With r2SCAN+rVV10, we obtain for cubic Ca(111) grown on orthorhombic SrCaSn(101) (remark: this method failed a lab check: work of separation) a separation work of 1.00 J/m2.
Calculations on orthorhombic Sr2PdO3(001) grown on trigonal SnS2(0001) with r2SCAN+rVV10 yield a separation work of 0.578 J/m2 and a closest atomic contact across the interface of 3.16 angstrom.
Calculations on rhombohedral BaGeF6(01-12) grown on tetragonal AgInSe2(110) with r2SCAN+rVV10 yield a separation work of 0.358 J/m2, a closest atomic contact across the interface of 2.33 angstrom and an interface dipole Δ of -0.367 eV.
Calculations on ζ-Fe2N-type W2C(111) grown on monoclinic HfO2(111) with r2SCAN+rVV10 (remark: this method failed a lab check: work of separation) yield a separation work of 2.52 J/m2.
Calculations on Im-3m Nb(110) on P-3m1 MgO2H2(0001), fit 2 with r2SCAN+rVV10 (remark: this method failed a lab check: work of separation) yield a separation work of 0.433 J/m2.
Calculations on rhombohedral B13C2(01-12) grown on orthorhombic Ag3Sn(001) with r2SCAN+rVV10 yield a separation work of 2.05 J/m2, a closest atomic contact across the interface of 2.15 angstrom and a work function difference (film minus the substrate) of 0.340 eV.
With r2SCAN+rVV10, we obtain for I41/amd Sn(110) on P63/mmc Nb2AlC(0001), fit 2 a separation work of 3.25 J/m2, a closest atomic contact across the interface of 2.82 angstrom and a work function difference (film minus the substrate) of -0.285 eV.
With r2SCAN+rVV10, we obtain for α-CaF2(111) grown on rhombohedral KPrTe2(0001) a separation work of 0.173 J/m2, a closest atomic contact across the interface of 2.67 angstrom and an interface dipole Δ of 0.173 eV.